Compound; Space group; Functional; Result
LiSCN; Pnma; r2SCAN; calculated least direct gap slope with log volume 0.76 eV
CaMg2MnS4; I4/mmm, No. 139; r2SCAN; "calculated least direct gap slope with log volume 2.81 eV; log moment slope with log volume 0.13; hydrostatic bulk modulus 74.1 GPa"
BiInS2; P21/m, No. 11; r²SCAN+rVV10; "calculated least direct gap slope with log volume -1.22 eV; hydrostatic bulk modulus 34.8 GPa"
TiFeIrGa; F-43m, No. 216; r2SCAN; "calculated least direct gap slope with log volume -2.33 eV; log moment slope with log volume 10.7; hydrostatic bulk modulus 201 GPa"
SrMnSi2O6; C2/c, No. 15; r²SCAN+U; "calculated least direct gap slope with log volume -0.55 eV; log moment slope with log volume 0.06; hydrostatic bulk modulus 114 GPa"
BaCu2GeS4; I-42m, No. 121; r2SCAN; "calculated least direct gap slope with log volume 3.35 eV; hydrostatic bulk modulus 58.7 GPa"